Computed values

r2SCAN+rVV10 predicts that La2BrCl2 in C2/m has a magnetic moment of 0.00 μB/formula unit. DFT (PBEsol) gives Pd₃Rh in I4/mmm a net magnetic moment of 1.13 μB per formula unit.